Computed values

| Compound | Symmetry | Theory | Result |
|---|---|---|---|
| monoclinic Cu2GeSSe2 | No. 9 | HSE06 | unit cell volume 497.8 Å³; number of atoms in the cell 24 |
| MgO | Fm-3m | LDA | conventional cell volume (Z = 4) 72.10 Å³ |
| orthorhombic Al8Re9Si10 | No. 25 | r2SCAN | conventional cell volume (54 atoms) 725.2 Å³; volume per atom 13.43 Å³ |
| tetragonal AlCo4Ga3 | No. 139 | r2SCAN | unit cell volume 185.0 Å³; number of formula units Z 2 |
| monoclinic Br2CdO2PbSr | No. 8 | PBEsol | conventional cell volume 315.2 Å³; number of formula units Z 2 |
| Tl2BiIBr4 | Pnma | r2SCAN+rVV10 | volume of the unit cell (Z = 4) 1052 Å³ |
| monoclinic CaO8P2SnSr | No. 11 | r2SCAN | cell volume (Z = 2) 375.4 Å³ |
| hydroxylborite (BH3Mg3O6) | - | r2SCAN | cell volume V (26 atoms) 221.5 Å³; volume per atom 8.520 Å³ |
| rhombohedral NOSn6 | No. 148 | PBEsol | conventional cell volume (hexagonal axes, Z = 3) 507.0 Å³; volume per atom 21.13 Å³ |
| trigonal Ag3RbS2 | No. 164 | r2SCAN | conventional cell volume (6 atoms) 173.9 Å³ |
| monoclinic FeLi2Lu2O5 | No. 12 | r2SCAN+U | conventional cell volume (Z = 2) 221.2 Å³; volume per atom 11.06 Å³ |
| CoInMnO4 | C2/c | PBE+U | cell volume V 338.8 Å³; number of formula units Z 4 |